Simulation summary

Nb2BiO6F [Imma] | r2SCAN meta-GGA | magnetic moment 0.00 μB/formula unit
Sn2Co3Sb [P4/mmm] | DFT-LDA (remark: another spin order may be lower) | magnetic moment 1.42 μB/formula unit
downeyite (selenium dioxide) | r2SCAN meta-GGA | magnetic moment 0.00 μB/formula unit
CsAsF6 [R-3] | PBE0 | magnetic moment 0.00 μB/formula unit